First-principles data

Ag2As3 (C2/m), free carriers (electrons)
functional: HSE06 + SOC
Seebeck coefficient at 900 K and a carrier concentration of 1e+18 cm⁻³: -323 uV/K
Seebeck coefficient at 900 K and a carrier concentration of 1e+19 cm⁻³: -402 uV/K
Seebeck coefficient at 900 K and a carrier concentration of 1e+20 cm⁻³: -225 uV/K
Seebeck coefficient at 900 K and a carrier concentration of 1e+21 cm⁻³: -69 uV/K

C9H9Br2CuN2 (C2/m), free carriers (electrons)
functional: r2SCAN + SOC
remark: The undoped crystal's own electrons and holes change the coefficient by 10 μV/K or more up to 10¹⁹ per cm³ at 300 K, up to 10²⁰ at 600 K and up to 10²¹ at 900 K, and the second set's often at heavier doping and lower temperature too. Those values hang on the gap, and on giving electrons and holes the same relaxation time. r2SCAN usually makes a gap too narrow. HSE06 gives these bands a gap of 1.19 eV
Seebeck coefficient at 900 K and a carrier concentration of 1e+18 cm⁻³: -113 uV/K
Seebeck coefficient at 900 K and a carrier concentration of 1e+19 cm⁻³: -114 uV/K
Seebeck coefficient at 900 K and a carrier concentration of 1e+20 cm⁻³: -131 uV/K
Seebeck coefficient at 900 K and a carrier concentration of 1e+21 cm⁻³: -137 uV/K

Ca2Pd2Ge (Fdd2), valence-band holes
functional: HSE06 + SOC
Seebeck coefficient at 900 K and a carrier concentration of 1e+18 cm⁻³: -5 uV/K
Seebeck coefficient at 900 K and a carrier concentration of 1e+19 cm⁻³: -4 uV/K
Seebeck coefficient at 900 K and a carrier concentration of 1e+20 cm⁻³: 4 uV/K
Seebeck coefficient at 900 K and a carrier concentration of 1e+21 cm⁻³: 50 uV/K

La2Cu2O2SeS (P4mm), holes
functional: r2SCAN + SOC
Seebeck coefficient at 900 K and a carrier concentration of 1e+18 cm⁻³: 729 uV/K
Seebeck coefficient at 900 K and a carrier concentration of 1e+19 cm⁻³: 531 uV/K
Seebeck coefficient at 900 K and a carrier concentration of 1e+20 cm⁻³: 334 uV/K
Seebeck coefficient at 900 K and a carrier concentration of 1e+21 cm⁻³: 148 uV/K

CaZnF4 (I41/a), free carriers (electrons)
functional: r2SCAN + SOC
Seebeck coefficient at 900 K and a carrier concentration of 1e+18 cm⁻³: -565 uV/K
Seebeck coefficient at 900 K and a carrier concentration of 1e+19 cm⁻³: -368 uV/K
Seebeck coefficient at 900 K and a carrier concentration of 1e+20 cm⁻³: -181 uV/K

NH4AgMoS4 (I-4), free carriers (electrons)
functional: HSE06 + SOC
Seebeck coefficient at 900 K and a carrier concentration of 1e+18 cm⁻³: -766 uV/K
Seebeck coefficient at 900 K and a carrier concentration of 1e+19 cm⁻³: -568 uV/K
Seebeck coefficient at 900 K and a carrier concentration of 1e+20 cm⁻³: -371 uV/K
Seebeck coefficient at 900 K and a carrier concentration of 1e+21 cm⁻³: -188 uV/K

Cd3Se2S (Cc), valence-band holes
functional: HSE06 + SOC
Seebeck coefficient at 900 K and a carrier concentration of 1e+18 cm⁻³: 686 uV/K
Seebeck coefficient at 900 K and a carrier concentration of 1e+19 cm⁻³: 488 uV/K
Seebeck coefficient at 900 K and a carrier concentration of 1e+20 cm⁻³: 295 uV/K
Seebeck coefficient at 900 K and a carrier concentration of 1e+21 cm⁻³: 129 uV/K

NaMgSb (P4/nmm), free carriers (electrons)
functional: r2SCAN + SOC
Seebeck coefficient at 900 K and a carrier concentration of 1e+18 cm⁻³: -655 uV/K
Seebeck coefficient at 900 K and a carrier concentration of 1e+19 cm⁻³: -458 uV/K
Seebeck coefficient at 900 K and a carrier concentration of 1e+20 cm⁻³: -266 uV/K
Seebeck coefficient at 900 K and a carrier concentration of 1e+21 cm⁻³: -105 uV/K

h-BN (P63/mmc), free carriers (electrons)
functional: r2SCAN + SOC
Seebeck coefficient at 900 K and a carrier concentration of 1e+18 cm⁻³: -632 uV/K
Seebeck coefficient at 900 K and a carrier concentration of 1e+19 cm⁻³: -435 uV/K
Seebeck coefficient at 900 K and a carrier concentration of 1e+20 cm⁻³: -244 uV/K
Seebeck coefficient at 900 K and a carrier concentration of 1e+21 cm⁻³: -100 uV/K

CsLi2Cl3 (Pbcn), valence-band holes
functional: HSE06 + SOC
Seebeck coefficient at 900 K and a carrier concentration of 1e+18 cm⁻³: 835 uV/K
Seebeck coefficient at 900 K and a carrier concentration of 1e+19 cm⁻³: 637 uV/K
Seebeck coefficient at 900 K and a carrier concentration of 1e+20 cm⁻³: 439 uV/K
Seebeck coefficient at 900 K and a carrier concentration of 1e+21 cm⁻³: 246 uV/K

BaSr2Hf2O7 (I4/mmm), free carriers (electrons)
functional: HSE06 + SOC
Seebeck coefficient at 900 K and a carrier concentration of 1e+18 cm⁻³: -591 uV/K
Seebeck coefficient at 900 K and a carrier concentration of 1e+19 cm⁻³: -393 uV/K
Seebeck coefficient at 900 K and a carrier concentration of 1e+20 cm⁻³: -202 uV/K
Seebeck coefficient at 900 K and a carrier concentration of 1e+21 cm⁻³: -71 uV/K

layered perovskite Li2La2Ti3O10, free carriers (electrons)
functional: HSE06 + SOC
Seebeck coefficient at 900 K and a carrier concentration of 1e+18 cm⁻³: -572 uV/K
Seebeck coefficient at 900 K and a carrier concentration of 1e+19 cm⁻³: -374 uV/K
Seebeck coefficient at 900 K and a carrier concentration of 1e+20 cm⁻³: -180 uV/K
Seebeck coefficient at 900 K and a carrier concentration of 1e+21 cm⁻³: -73 uV/K

ZnSe, valence-band holes
functional: HSE06 + SOC
Seebeck coefficient at 900 K and a carrier concentration of 1e+18 cm⁻³: 663 uV/K
Seebeck coefficient at 900 K and a carrier concentration of 1e+19 cm⁻³: 466 uV/K
Seebeck coefficient at 900 K and a carrier concentration of 1e+20 cm⁻³: 274 uV/K
Seebeck coefficient at 900 K and a carrier concentration of 1e+21 cm⁻³: 125 uV/K

rock salt BaO (Fm-3m), valence-band holes
functional: r2SCAN + SOC
Seebeck coefficient at 900 K and a carrier concentration of 1e+18 cm⁻³: 835 uV/K
Seebeck coefficient at 900 K and a carrier concentration of 1e+19 cm⁻³: 637 uV/K
Seebeck coefficient at 900 K and a carrier concentration of 1e+20 cm⁻³: 440 uV/K
Seebeck coefficient at 900 K and a carrier concentration of 1e+21 cm⁻³: 252 uV/K

KBrF6 (R-3m), holes
functional: r2SCAN + SOC
Seebeck coefficient at 900 K and a carrier concentration of 1e+18 cm⁻³: 820 uV/K
Seebeck coefficient at 900 K and a carrier concentration of 1e+19 cm⁻³: 622 uV/K
Seebeck coefficient at 900 K and a carrier concentration of 1e+20 cm⁻³: 423 uV/K
Seebeck coefficient at 900 K and a carrier concentration of 1e+21 cm⁻³: 225 uV/K

Na4OBr2 (I4/mmm), valence-band holes
functional: r2SCAN + SOC
remark: The holes are so heavy that they may hop rather than move in bands, which the calculation assumes
Seebeck coefficient at 900 K and a carrier concentration of 1e+18 cm⁻³: 868 uV/K
Seebeck coefficient at 900 K and a carrier concentration of 1e+19 cm⁻³: 669 uV/K
Seebeck coefficient at 900 K and a carrier concentration of 1e+20 cm⁻³: 471 uV/K
Seebeck coefficient at 900 K and a carrier concentration of 1e+21 cm⁻³: 271 uV/K

In3AsSe3 (Cm), free carriers (electrons)
functional: HSE06 + SOC
Seebeck coefficient at 900 K and a carrier concentration of 1e+18 cm⁻³: -366 uV/K
Seebeck coefficient at 900 K and a carrier concentration of 1e+19 cm⁻³: -188 uV/K
Seebeck coefficient at 900 K and a carrier concentration of 1e+20 cm⁻³: -68 uV/K

half-Heusler TiRhSb, valence-band holes
functional: r2SCAN + SOC
remark: The undoped crystal's own electrons and holes change the coefficient by 10 μV/K or more up to 10¹⁹ per cm³ at 900 K, and the second set's often at heavier doping and lower temperature too. Those values hang on the gap, and on giving electrons and holes the same relaxation time
Seebeck coefficient at 900 K and a carrier concentration of 1e+18 cm⁻³: 250 uV/K
Seebeck coefficient at 900 K and a carrier concentration of 1e+19 cm⁻³: 545 uV/K
Seebeck coefficient at 900 K and a carrier concentration of 1e+20 cm⁻³: 378 uV/K
Seebeck coefficient at 900 K and a carrier concentration of 1e+21 cm⁻³: 199 uV/K

NaCdAs (Pnma), free carriers (electrons)
functional: r2SCAN + SOC
remark: The undoped crystal's own electrons and holes change the coefficient by 10 μV/K or more up to 10¹⁸ per cm³ at 600 K and up to 10¹⁹ at 900 K, and the second set's often at heavier doping and lower temperature too. Those values hang on the gap, and on giving electrons and holes the same relaxation time. r2SCAN can close a real gap. HSE06 gives these bands a gap of 0.14 eV
Seebeck coefficient at 900 K and a carrier concentration of 1e+18 cm⁻³: -87 uV/K
Seebeck coefficient at 900 K and a carrier concentration of 1e+19 cm⁻³: -102 uV/K

MoP4 (C2/c), free carriers (electrons)
functional: r2SCAN + SOC
remark: The undoped crystal's own electrons and holes change the coefficient by 10 μV/K or more up to 10²⁰ per cm³ at 300 K, up to 10²⁰ at 600 K and up to 10²¹ at 900 K, and the second set's often at heavier doping and lower temperature too. Those values hang on the overlap, and on giving electrons and holes the same relaxation time. r2SCAN can close a real gap. HSE06 gives these bands a gap of 0.03 eV
Seebeck coefficient at 900 K and a carrier concentration of 1e+18 cm⁻³: -17 uV/K
Seebeck coefficient at 900 K and a carrier concentration of 1e+19 cm⁻³: -18 uV/K
Seebeck coefficient at 900 K and a carrier concentration of 1e+20 cm⁻³: -32 uV/K
Seebeck coefficient at 900 K and a carrier concentration of 1e+21 cm⁻³: -76 uV/K

Bi4GeS7 (Cm), free carriers (electrons)
functional: r2SCAN + SOC
remark: The undoped crystal's own electrons and holes change the coefficient by 10 μV/K or more up to 10¹⁹ per cm³ at 600 K and up to 10¹⁹ at 900 K, and the second set's often at heavier doping and lower temperature too. Those values hang on the gap, and on giving electrons and holes the same relaxation time. r2SCAN usually makes a gap too narrow. HSE06 gives these bands a gap of 0.56 eV
Seebeck coefficient at 900 K and a carrier concentration of 1e+18 cm⁻³: -132 uV/K
Seebeck coefficient at 900 K and a carrier concentration of 1e+19 cm⁻³: -166 uV/K
Seebeck coefficient at 900 K and a carrier concentration of 1e+20 cm⁻³: -131 uV/K

tetragonal LaOF, free carriers (electrons)
functional: HSE06 + SOC
Seebeck coefficient at 900 K and a carrier concentration of 1e+18 cm⁻³: -865 uV/K
Seebeck coefficient at 900 K and a carrier concentration of 1e+19 cm⁻³: -667 uV/K
Seebeck coefficient at 900 K and a carrier concentration of 1e+20 cm⁻³: -469 uV/K
Seebeck coefficient at 900 K and a carrier concentration of 1e+21 cm⁻³: -270 uV/K

ScGeF7 (P21/m), electrons
functional: r2SCAN + SOC
Seebeck coefficient at 900 K and a carrier concentration of 1e+18 cm⁻³: -741 uV/K
Seebeck coefficient at 900 K and a carrier concentration of 1e+19 cm⁻³: -542 uV/K
Seebeck coefficient at 900 K and a carrier concentration of 1e+20 cm⁻³: -345 uV/K
Seebeck coefficient at 900 K and a carrier concentration of 1e+21 cm⁻³: -154 uV/K

YSb3S6 (P21/m), valence-band holes
functional: r2SCAN + SOC
remark: The undoped crystal's own electrons and holes change the coefficient by 10 μV/K or more up to 10¹⁸ per cm³ at 900 K, and the second set's often at heavier doping and lower temperature too. Those values hang on the gap, and on giving electrons and holes the same relaxation time. r2SCAN usually makes a gap too narrow. HSE06 gives these bands a gap of 1.49 eV
Seebeck coefficient at 900 K and a carrier concentration of 1e+18 cm⁻³: 565 uV/K
Seebeck coefficient at 900 K and a carrier concentration of 1e+19 cm⁻³: 443 uV/K
Seebeck coefficient at 900 K and a carrier concentration of 1e+20 cm⁻³: 246 uV/K
Seebeck coefficient at 900 K and a carrier concentration of 1e+21 cm⁻³: 70 uV/K

ZnO (P63mc), free carriers (electrons)
functional: HSE06 + SOC
Seebeck coefficient at 900 K and a carrier concentration of 1e+18 cm⁻³: -461 uV/K
Seebeck coefficient at 900 K and a carrier concentration of 1e+19 cm⁻³: -268 uV/K
Seebeck coefficient at 900 K and a carrier concentration of 1e+20 cm⁻³: -103 uV/K

Ba2LuSbO6 (Fm-3m), free carriers (electrons)
functional: r2SCAN + SOC
Seebeck coefficient at 900 K and a carrier concentration of 1e+18 cm⁻³: -514 uV/K
Seebeck coefficient at 900 K and a carrier concentration of 1e+19 cm⁻³: -319 uV/K
Seebeck coefficient at 900 K and a carrier concentration of 1e+20 cm⁻³: -145 uV/K

SeO2 (P42/mbc), holes
functional: r2SCAN + SOC
Seebeck coefficient at 900 K and a carrier concentration of 1e+18 cm⁻³: 771 uV/K
Seebeck coefficient at 900 K and a carrier concentration of 1e+19 cm⁻³: 573 uV/K
Seebeck coefficient at 900 K and a carrier concentration of 1e+20 cm⁻³: 376 uV/K
Seebeck coefficient at 900 K and a carrier concentration of 1e+21 cm⁻³: 187 uV/K

Ba3MoO6 (P21/c), free carriers (electrons)
functional: r2SCAN + SOC
Seebeck coefficient at 900 K and a carrier concentration of 1e+18 cm⁻³: -723 uV/K
Seebeck coefficient at 900 K and a carrier concentration of 1e+19 cm⁻³: -525 uV/K
Seebeck coefficient at 900 K and a carrier concentration of 1e+20 cm⁻³: -328 uV/K
Seebeck coefficient at 900 K and a carrier concentration of 1e+21 cm⁻³: -143 uV/K

BiCu2AlSe4 (I-42m), free carriers (electrons)
functional: r2SCAN + SOC
remark: The undoped crystal's own electrons and holes change the coefficient by 10 μV/K or more up to 10¹⁹ per cm³ at 300 K, up to 10²⁰ at 600 K and up to 10²⁰ at 900 K, and the second set's often at heavier doping and lower temperature too. Those values, of which some even have their sign reversed, hang on the gap, and on giving electrons and holes the same relaxation time. r2SCAN usually makes a gap too narrow. HSE06 gives these bands a gap of 0.38 eV
Seebeck coefficient at 900 K and a carrier concentration of 1e+18 cm⁻³: 23 uV/K
Seebeck coefficient at 900 K and a carrier concentration of 1e+19 cm⁻³: 13 uV/K
Seebeck coefficient at 900 K and a carrier concentration of 1e+20 cm⁻³: -71 uV/K
Seebeck coefficient at 900 K and a carrier concentration of 1e+21 cm⁻³: -85 uV/K

SrZnOTe (P63mc), valence-band holes
functional: HSE06 + SOC
Seebeck coefficient at 900 K and a carrier concentration of 1e+18 cm⁻³: 573 uV/K
Seebeck coefficient at 900 K and a carrier concentration of 1e+19 cm⁻³: 376 uV/K
Seebeck coefficient at 900 K and a carrier concentration of 1e+20 cm⁻³: 186 uV/K
Seebeck coefficient at 900 K and a carrier concentration of 1e+21 cm⁻³: 62 uV/K

BiMg2InO6 (R3), electrons
functional: r2SCAN + SOC
Seebeck coefficient at 900 K and a carrier concentration of 1e+18 cm⁻³: -509 uV/K
Seebeck coefficient at 900 K and a carrier concentration of 1e+19 cm⁻³: -313 uV/K
Seebeck coefficient at 900 K and a carrier concentration of 1e+20 cm⁻³: -139 uV/K

LiAlP2S6 (C2/c), valence-band holes
functional: r2SCAN + SOC
Seebeck coefficient at 900 K and a carrier concentration of 1e+18 cm⁻³: 773 uV/K
Seebeck coefficient at 900 K and a carrier concentration of 1e+19 cm⁻³: 574 uV/K
Seebeck coefficient at 900 K and a carrier concentration of 1e+20 cm⁻³: 376 uV/K
Seebeck coefficient at 900 K and a carrier concentration of 1e+21 cm⁻³: 184 uV/K